crystal	symmetry	case	functional	remark	result
hexagonal lanthanum sesquioxide	P-3m1	Sr-for-La substitution neighboring H in an interstitial position (Sr_La–H_i)	PBE0	the host may rearrange around Sr_La–H_i(+1)	Eb (Sr_La (q = 0) + H_i (q = +1) → (Sr_La–H_i) (q = +1), positive = bound) 0.37 eV
monoclinic ZrO2	P21/c	Al on Zr's site next to La on Zr's site	PBE0	-	Eb (Al_Zr (q = -1) + La_Zr (q = -1) → (Al_Zr–La_Zr) (q = -2), positive = bound) 0.40 eV
4H-carborundum	-	Cl-for-C substitution neighboring O in an interstitial position (Cl_C–O_i)	HSE06	-	Eb (Cl_C (q = +3) + O_i (q = 0) → (Cl_C–O_i) (q = +3), positive = bound) 0.27 eV; Eb (Cl_C (q = +1) + O_i (q = 0) → (Cl_C–O_i) (q = +1), positive = bound) 3.18 eV; Eb (Cl_C (q = 0) + O_i (q = 0) → (Cl_C–O_i) (q = 0), positive = bound) 3.04 eV; Eb (Cl_C (q = +1) + O_i (q = -2) → (Cl_C–O_i) (q = -1), positive = bound) 2.46 eV
HfZrO4	Pc	Al on Hf's site next to Sr on Hf's site, an ordered alloy	PBE0	-	Eb (Al_Hf (q = -1) + Sr_Hf (q = -2) → (Al_Hf–Sr_Hf) (q = -3), positive = bound) 0.12 eV
monoclinic HfO2	P21/c	C on O's site next to W on Hf's site	r2SCAN	C_O–W_Hf(+5) has rearranged away from the named sites; C_O–W_Hf can rearrange into a lower defect	Eb (C_O (q = +3) + W_Hf (q = +2) → (C_O–W_Hf) (q = +5), positive = bound) -0.53 eV
c-elemental silicon	-	substitutional Ge atom neighboring Ni in an interstitial position (Ge_Si–Ni_i)	HSE06	Ge_Si–Ni_i(0) is lower with its parts further apart	Eb (Ge_Si (q = 0) + Ni_i (q = 0) → (Ge_Si–Ni_i) (q = 0), positive = bound) -0.10 eV
diamond (carbon)	-	substitutional Mg atom neighboring a substitutional O atom (MgC–OC)	r2SCAN	-	Eb (Mg_C (q = +1) + O_C (q = +1) → (Mg_C–O_C) (q = +2), positive = bound) 4.03 eV; Eb (Mg_C (q = 0) + O_C (q = +1) → (Mg_C–O_C) (q = +1), positive = bound) 4.98 eV; Eb (Mg_C (q = 0) + O_C (q = 0) → (Mg_C–O_C) (q = 0), positive = bound) 5.55 eV; Eb (Mg_C (q = -1) + O_C (q = 0) → (Mg_C–O_C) (q = -1), positive = bound) 5.47 eV; Eb (Mg_C (q = -2) + O_C (q = 0) → (Mg_C–O_C) (q = -2), positive = bound) 4.52 eV
hafnium(IV) silicate (HfSiO4)	I4_1/amd	B-for-Si substitution neighboring a Ti-for-Hf substitution (BSi–TiHf)	r2SCAN	-	Eb (B_Si (q = 0) + Ti_Hf (q = 0) → (B_Si–Ti_Hf) (q = 0), positive = bound) 0.05 eV; Eb (B_Si (q = -1) + Ti_Hf (q = 0) → (B_Si–Ti_Hf) (q = -1), positive = bound) 0.15 eV; Eb (B_Si (q = -1) + Ti_Hf (q = -1) → (B_Si–Ti_Hf) (q = -2), positive = bound) -0.32 eV; Eb (B_Si (q = -1) + Ti_Hf (q = -2) → (B_Si–Ti_Hf) (q = -3), positive = bound) -0.42 eV
Si2N2O	Cmc21	Al on Si's site next to a vacancy of N	HSE06	Al_Si–v_N can rearrange into a lower defect; v_N can rearrange into a lower defect	Eb (Fermi energy at the conduction band edge, positive = bound) -1.02 eV